Calculated properties

According to DFT-PBEsol, tetragonal Fe₂UP₂ [P4/nmm] has a N(E) within ~0.2 eV of EF of 0.981 states/eV per atom, a spin polarization ratio near the Fermi energy of 39.59 % and a max. atomic spin moment ms of 0.328 Bohr magnetons.
At the r2SCAN+rVV10 with HSE06 band edges level, a P6₃/mmc WSe₂(0001)/R-3 MgPdF₆(0001) junction shows a valence-band offset (film minus the substrate) of 3.79 eV and a conduction-band offset (film minus the substrate) of 0.969 eV.
At the rev-vdW-DF2 level, trigonal InSbSSe₂ [P3m1] (uniaxial strain ∥ [11-20]: -0.5%) shows a strong optical absorption onset E_onset at 10 μm⁻¹ of 1.502 eV, a reflectance at 589 nm of 43.97 %, a refractive index at 589 nm of 3.949, a 589 nm extinction coefficient of 1.923, a refractive index at 193 nm of 1.200 and a 193 nm extinction coefficient of 1.591.
According to DFT-r2SCAN, orthorhombic Ni₃Rh₂(001) surface [Immm] (film thickness 12.8 Å) has a calculated electronic band gap of 0.00 eV.
At the DFT-PBEsol level, HgZn3SeTe3 [R3m] (at 3 GPa) shows a V/N of 26.6 Å3/atom.
At the DFT-r2SCAN level, tetragonal Ga₂ZnCo₃(110) surface [P4/mmm] (Ga2ZnCo3 termination above Ga2ZnCo3) shows an on-site magnetic moment μ of the outermost Co atoms of 1.55 Bohr magnetons.
At the DFT-r2SCAN level, rhombohedral Ni₂Co₇La₃ [R-3m] shows a formation enthalpy of -0.01 eV atom⁻¹.
According to r2SCAN+rVV10, monoclinic YSbAs₂ [Pm] (remark: metallic, and in good metals electrons carry most of the heat) has a ratio of bulk to shear moduli (K/G) of 1.71, a longitudinal wave velocity of 4.29 km s⁻¹, a vt of 2.46 km s⁻¹, an average sound velocity of 2.74 km s⁻¹, a θD of 277 K and a minimum lattice thermal conductivity of 0.59 W/(m K).
At the DFT-r2SCAN level, yavapaiite-type SrGeP₂O₈ [C2/m] shows a high-frequency dielectric constant of 2.80, a lattice contribution to the permittivity ε_latt of 7.94, a refractive index n of 1.67, a birefringence Δn of 0.023, an electronic zero-frequency reflectivity R(0) of 0.064 and a clamped-ion polarisability of 13.1 Å³ per formula unit.
At the DFT-HSE06 level, orthorhombic BeNa₂Si₂O₆ [Fdd2] shows a calculated Eg (direct) of 6.73 eV and a calculated band gap including spin-orbit coupling of 6.73 eV.
At the GW (G0W0@r2SCAN) level, trigonal zinc sulphide (ZnS) [P3m1] shows a calculated Eg (direct) of 3.65 eV, a VBM quasiparticle weight Z of 0.78, a quasiparticle renormalization factor Z at the CBM of 0.82, a calculated band gap including spin-orbit coupling of 3.64 eV and a calculated min. direct gap (incl. SOC) of 3.64 eV. In experiments on ZnS (zincblende, F-43m), the band gap is 3.7 eV (300 K). In experiments on ZnS (β (cubic)), the band gap is 3.6 eV (direct).
According to r2SCAN+rVV10, orthorhombic Y₇SbP₅ [Cmcm] has a ΔE_hull of 0.0 meV/atom, a cohesive energy of the solid of 5.62 eV atom⁻¹, a theoretical density of 4.71 g/cm3 and a ΔHf (incl. SOC) of -1.701 eV atom⁻¹.
According to DFT-PBEsol, tetragonal CaHgC₄N₄S₄ [I-4] has a min. optical phonon freq. at Γ (imag. as negative) of -42.39 cm^-1, a relative permittivity εr (electronic contribution, averaged over directions) of 3.582, a mean long-wavelength refractive index of 1.893 and an optical birefringence (extraordinary minus ordinary) of -0.205.
According to r2SCAN+rVV10, Ca2LaInN [P4/mmm] has a magnitude of the La quadrupole coupling constant of 157 MHz, a position of the highest-frequency peak in the lanthanum NQR spectrum of 33.6 MHz, a Vzz at the In nucleus of 2.09 ×10²¹ V/m², a (Vxx − Vyy)/Vzz at the In site of 0.00, a magnitude of the In quadrupole coupling constant of 39.0 MHz and a position of the highest-frequency peak in the indium NQR spectrum of 6.50 MHz.
According to DFT-r2SCAN, monoclinic Am₃Al₄LaO₁₂ [C2] has a ΔE_hull of 15 meV/atom, a cohesive energy of the solid of 6.34 eV atom⁻¹, a theoretical density of 9.10 g/cm3 and a ΔHf (incl. SOC) of -3.391 eV atom⁻¹.
At the DFT-r2SCAN level, orthorhombic Al₅Zr [Cmmm] shows a width of the photon-energy range with hyperbolic dispersion of 0.00 eV and a mean ε2 over 800–2500 nm (interband only, no Drude term) of 50.
At the DFT-r2SCAN level, Fe2Sb3As [Pm] shows an As magnetic moment of -0.03 Bohr magnetons.
At the MACE-MPA-0 (machine-learned potential) level, orthorhombic CuGeNO [Pmc2₁] shows a bulk modulus of 54 GPa.
At the r2SCAN+rVV10 shifted to the HSE06 gap level, tetragonal PdRb₂Se₁₆ [P-4b2] shows a long-wavelength refractive index of 2.94, a high-frequency dielectric constant of 8.64, a refractive index at 589 nm of 3.78, an optical birefringence (λ → ∞) of 0.373, a Δn at 589 nm of 0.059 and an energy at which direct absorption first reaches 1 per micrometre of 1.86 eV.
According to r2SCAN+rVV10 with HSE06 band edges, a R-3m Sb₂Te₃(0001)/R-3m RbHoS₂(11-20) junction (remark: 4f levels left out) has a valence-band offset (film minus the substrate) of 0.899 eV and a conduction-band offset (film minus the substrate) of -2.04 eV.
According to DFT-r2SCAN, tetragonal RhZrMg [P4/nmm] has a shear elastic modulus of 54.7 GPa, a modulus of elasticity in tension of 137 GPa, a transverse contraction ratio of 0.25, a theoretical density of 6.65 g/cm3, a bulk modulus of elasticity of 86.5 GPa and a universal anisotropy index A^U of 0.50.
At the DFT-r2SCAN level, tetragonal Ni₂ScP₂ [I4/mmm] shows a σ_abs/V for a small spherical nanoparticle in water at λ = 400–700 nm of 16 μm²/μm³ and a σ_abs/V for a small spherical nanoparticle in water at λ = 700–1350 nm of 5.7 μm²/μm³.
At the DFT-r2SCAN level, a P_S center (site 1 of 3) in a sheet of ordered InGaS₁.₅Te₁.₅ (substitution level 1/6) shows a calculated largest Eg near the Fermi energy of 0.359 eV and a calculated highest occupied to lowest unoccupied eigenvalue gap of 0.000 eV.
According to DFT-r2SCAN, monoclinic Rh₄Ca₄Si₃ [C2/c] has an intraband plasma frequency of 2.22 eV, a root-mean-square Fermi velocity of 2.74 ×10⁵ m/s, a figure of merit ρ0λ of 30.2 ×10⁻¹⁶ Ω m², a plasma frequency along the direction where it is lowest of 1.75 eV, a largest principal plasma frequency of 2.84 eV and a ρλ product along the best axis of 21.7 ×10⁻¹⁶ Ω m².
According to HSE06, as a correction to r2SCAN+rVV10, a (110) slab of tetragonal calcium silicon nitride (CaSiN₂) [I-42d] (remark: about 0.6 eV less on a face of like energy) has a surface IP (HSE06) of 5.23 eV and a surface HSE06 electron affinity of -0.19 eV.
According to r2SCAN shifted to the HSE06 gap, Sr6ZnNb2O12 [C2/m] has a principal refractive index at 589 nm (5° from a) of 2.02, a refractive index nb at 589 nm of 2.02 and a n(589 nm) nearly ⊥ ab of 2.03.
At the DFT-r2SCAN level, cubic Ni₄ScLa [F-43m] shows an intraband plasma frequency of 2.63 eV, a root-mean-square Fermi velocity of 3.31 ×10⁵ m/s and a figure of merit ρ0λ of 25.3 ×10⁻¹⁶ Ω m².
According to DFT-HSE06, rhombohedral ordered Ba₀.₂₅Ca₀.₇₅Br₂ [R-3m] has a calculated Eg (direct) of 5.49 eV and a calculated band gap including spin-orbit coupling of 5.41 eV.
According to r2SCAN+rVV10, monoclinic InBiS₂ [P2₁/m] has a formation enthalpy of -0.56 eV atom⁻¹.
At the DFT-r2SCAN level, orthorhombic NiTa₂H₃ [Pna2₁] shows a formation enthalpy of -0.19 eV atom⁻¹.
At the DFT-r2SCAN level, Sc2Ru3Si [P63/mmc] shows an average QTAIM atomic volume of Sc of 10.7 Å^3, an average QTAIM atomic volume of Ru of 19.7 Å^3 and an average QTAIM atomic volume of Si of 14.5 Å^3.
According to DFT-r2SCAN, W substituting for Hf in Hf4ZrN4 [I4/m] (1 in 16) has a N(E) within ~0.4 eV of EF of 0.374 states/eV per atom.